| compound | space group | system | method | remark | result |
|---|---|---|---|---|---|
| Ga4MnO8 | #12 | - | r2SCAN+U | - | energy above hull 4 meV/atom; density 5.43 g/cm³ |
| PdK4O4 | #87 | - | r²SCAN | - | mean Bader charge (K) 0.82 e; mean Bader charge (Pd) 1.06 e; mean Bader charge (O) -1.08 e |
| Mo0.361W0.639Se2 | P63/mmc | random alloy | HSE06 | - | gaps to the conduction edge at other points (K) 1.65 eV |
| ThLa2CaN4 | #139 | Ce replacing Th, 1-in-4 replacement | PBEsol | - | computed gap between filled and empty levels 0.030 eV |
| Zn2TiY | #123 | - | r²SCAN | - | log moment slope with log volume 1.85; hydrostatic bulk modulus 82.4 GPa |
| BaS3 | #113 | temperature: 300 K | r2SCAN+rVV10 | - | frequency below which heat is carried (50%) 37 cm-1; frequency below which heat is carried (90%) 85 cm-1 |
| Rh2Ce3 | #148 | (0001) face, 10.6 Å thick film | PBEsol | - | work function 3.4 eV |
| CaAu2Zn4 | P42/mnm | - | r²SCAN | - | plasma frequency 5.89 eV; rms Fermi velocity 9.23 ×10⁵ m/s; resistivity times mean free path 13.8 ×10⁻¹⁶ Ω m²; lowest plasma frequency 5.73 eV; highest plasma frequency 6.18 eV; resistivity times mean free path along best axis 13.3 ×10⁻¹⁶ Ω m² |
| tetragonal NbAs (001) covered by tetragonal MnGa (001) | - | - | r2SCAN+rVV10 | - | shortest distance across 2.48 Å |
| K2TaMo5Te6 | Pm | (20-1) surface | r²SCAN | - | surface energy 0.2 J/m2 |
| Fe5Mg | #216 | - | r²SCAN | - | site moments (Mg) -0.19 μB |
| P-3m1 MgAl2C2(0001) on R-3m Sb2Te3(0001) | - | - | r2SCAN+rVV10 | - | work of separation 0.47 J/m²; shortest distance across 2.90 Å |
| C16H15NO | #1 | - | HSE06 | - | computed least direct gap 4.70 eV; computed band gap with spin-orbit coupling 4.65 eV |
| Li7Ni | #225 | - | r²SCAN | - | density 1.367 g/cm³; mean distance to the nearest neighbour 2.845 Å; lattice constant a 8.047 Å; mean distance from the Li site to its 12 nearest neighbours 2.845 Å |
| PuAgCa2O6 | #12 | - | r²SCAN | - | computed band gap 0.7 eV |
| BaPuF5 | P4/mmm | - | r²SCAN | - | net moment 0.0 μB/atom |
| Na2LiCl2 | P-3m1 | - | r2SCAN+rVV10 | - | bulk modulus 20 GPa |
| YMg4Cu | Cmmm | - | r²SCAN | - | volume 22 Å³/atom |
| L10 NiFe | P4/mmm | +6.75% shear strain between [001] and [110] | PBEsol+DMFT | - | largest lasting moment of a d shell in the paramagnet 2.074 μB; largest instantaneous moment of a d shell 2.497 μB |
| ordered Cd0.5Zn0.5Se | #156 | - | HSE06 + spin-orbit coupling | - | undoped Seebeck coefficient (a, 900 K) -644 μV/K; undoped Seebeck coefficient (c, 900 K) -829 μV/K |
| FrCm(SO4)2 | #147 | - | r²SCAN | - | mean Bader basin volume (Fr) 41.7 Å³; mean Bader basin volume (Cm) 18.1 Å³; mean Bader basin volume (S) 3.6 Å³; mean Bader basin volume (O) 18.0 Å³ |
| CuRhMg4 | #123 | - | PBEsol | - | energy of formation -0.2 eV/atom |
| pyrochlore Ti2Tb2O7 | - | electrons | r2SCAN + spin-orbit coupling | - | highest power factor over relaxation time (300 K) 13 ×10¹⁰ W/(m K² s); highest power factor over relaxation time (600 K) 30 ×10¹⁰ W/(m K² s); highest power factor over relaxation time (900 K) 35 ×10¹⁰ W/(m K² s) |
| HfNa2KF8 | #10 | - | r²SCAN | - | largest spin moment within a sphere 0.47 μB |
| Cr12Ga2Zn3S24 | #119 | - | r²SCAN | - | bulk modulus 86 GPa |
| Ni5MgSc6 | #65 | - | r²SCAN | - | unscreened plasma energy of free electrons 4.54 eV; least unscreened plasma energy over polarisations 4.37 eV; lowest plasmon 13.39 eV; sunlight absorbed by an opaque piece 43 %; daylight through a 10 nm film 43 %; width of hyperbolic range 0.00 eV |
| GaBeCuSe3 | #8 | electrons | HSE06 + spin-orbit coupling | - | Seebeck coefficient at 900 K (doping 1e+18 per cm³) -529 μV/K; Seebeck coefficient at 900 K (doping 1e+19 per cm³) -339 μV/K; Seebeck coefficient at 900 K (doping 1e+20 per cm³) -184 μV/K |
| CdKSb | #129 | - | r2SCAN + spin-orbit coupling | The undoped crystal's own electrons and holes change the coefficient by 10 μV/K or more up to 10²⁰ per cm³ at 300 K, up to 10²⁰ at 600 K and up to 10²⁰ at 900 K, and the second set's often at heavier doping and lower temperature too. Those values, of which some even have their sign reversed, hang on the gap, and on giving electrons and holes the same relaxation time. r2SCAN usually makes a gap too narrow. HSE06 gives these bands a gap of 0.14 eV | undoped Seebeck coefficient (300 K) -38 μV/K; undoped Seebeck coefficient (600 K) -38 μV/K; undoped Seebeck coefficient (900 K) -32 μV/K |
| Sc2RhPtIn4 | Amm2 | - | r²SCAN | - | resistivity times mean free path along worst axis 17.0 ×10⁻¹⁶ Ω m² |
| VSi2/CdTe (001) stack | - | - | r²SCAN | - | interface energy 1.62 J/m² |
| Cu2NiGeTe4 | I-42m | - | r2SCAN+rVV10 | - | electrons per atom (filled shells, Cu 3d) 9.8; band centre from the Fermi level (filled shells, Cu 3d) -2.75 eV; electrons per atom (filled shells, Ni 3d) 8.9; band centre from the Fermi level (filled shells, Ni 3d) -1.79 eV; electrons per atom (filled shells, Ge 4s) 1.5; band centre from the Fermi level (filled shells, Ge 4s) -9.21 eV |
| Ga2SeS2 | Cc | - | r2SCAN + spin-orbit coupling | - | valence spin splitting 10 meV; valence spin splitting coefficient α 0.10 eV Å; conduction spin splitting 0.00 meV; conduction spin splitting coefficient α 0.08 eV Å |